α-zirconium monosilicide [Pnma, no. 62] | PET-OMAD-S (machine-learned potential) | G_Hill 90.13 GPa | VRH-averaged elastic modulus E 220.6 GPa | total energy with respect to the Cmcm structure -1.44 meV per atom | Poisson's ratio (Voigt–Reuss–Hill average) 0.224 | longitudinal sound speed in the polycrystalline material 6.649 km/s | polycrystalline shear wave velocity 3.966 km/s
As1 H1 Sr1 Zn1 [P4/nmm, no. 129] | r2SCAN shifted to the HSE06 gap | computed absorption onset energy minus bandgap 1.30 eV | lowest photon energy with direct absorption coefficient α_dir ≥ 10 μm⁻¹ 3.10 eV | optical absorption coefficient for vertical transitions at a wavelength of 589 nm 0.12 per μm | ideal PCE at 0.5 μm absorber thickness (direct transitions only) 7.1 %